At the PBE+U level, Rb4CoGe2O7 (space group P-1, triclinic) (remark: another spin order may be lower) shows a magnetic moment of 3.00 μB/formula unit.

According to r2SCAN+rVV10, RbLaW2O8 (space group C2/m, monoclinic) has a magnetic moment of 0.00 μB/formula unit.

According to r2SCAN+SOC, CoIrPt8 (space group P4/m, tetragonal) (remark: another spin order may be lower) has a magnetic moment of 3.70 μB/formula unit.

According to r2SCAN+U, Na2FeIrO6 (space group R-3, rhombohedral) (remark: the magnetic order is undecided) has a magnetic moment of 3.0 μB/formula unit.